{"formula": "ZnGa4", "sg": "Fmmm", "xc": "r2SCAN meta-GGA", "enthalpy of formation [eV atom⁻¹]": 0.15}
{"formula": "YTa₃O₉", "sg": "P2₁/m", "case": "mobile electrons", "xc": "r2SCAN+SOC", "largest ratio of power factor to scattering time at 300 K [×10¹⁰ W/(m K² s)]": 9.9, "largest ratio of power factor to scattering time at 600 K [×10¹⁰ W/(m K² s)]": 21, "largest ratio of power factor to scattering time at 900 K [×10¹⁰ W/(m K² s)]": 27}